Simulation summary

When C<sub>12</sub>H<sub>36</sub>AgBiI<sub>12</sub>N<sub>4</sub> (#2) is calculated with r²SCAN+rVV10, the electron mass (at 2° from a) is 0.72 m_e, the electron mass (along b) is 4.0 m_e and the electron mass (normal to the ab plane) is 14 m_e.

When K2AgAlAs2 (Ibam) is calculated with r²SCAN+rVV10, the electron mass (along c) is 0.14 m_e, the electron mass (along b) is 0.17 m_e and the electron mass (along a) is 0.20 m_e.

We ran r²SCAN+U on WNiCa<sub>2</sub>O<sub>6</sub> (#14) and found that its electron mass (at 8° from the normal to the ab plane) is 2.3 m_e, its electron mass (along b) is 3.0 m_e and its electron mass (at 8° from a) is 8.8 m_e.

We ran DFT-r2SCAN on Pu<sub>3</sub>ZnTl<sub>2</sub>O<sub>12</sub> (#12) and found that its electron mass (along b) is 3.3 m_e and its electron mass (at 10° from the normal to the ab plane) is 29 m_e.

We ran r²SCAN+rVV10 on NbRb<sub>3</sub>PoSe<sub>3</sub> (#160) and found that its electron mass (in the ab plane) is 1.7 m_e and its electron mass (along c) is 0.98 m_e.

We ran DFT-r2SCAN on Hg<sub>2</sub>K<sub>2</sub>TeO<sub>6</sub> (#12) and found that its electron mass (along b) is 0.30 m_e, its electron mass (at 5° from a) is 0.35 m_e and its electron mass (at 5° from the normal to the ab plane) is 0.69 m_e.

When ordered Ba<sub>0.5</sub>Ca<sub>1.5</sub>Ge (#26) is calculated with DFT-r2SCAN, the electron mass (along a) is 0.14 m_e, the electron mass (along c) is 0.51 m_e and the electron mass (along b) is 0.61 m_e.

When CoYB<sub>2</sub> (#62) is calculated with DFT-r2SCAN, the electron mass (along a) is 1.6 m_e, the electron mass (along c) is 2.1 m_e and the electron mass (along b) is 8.6 m_e.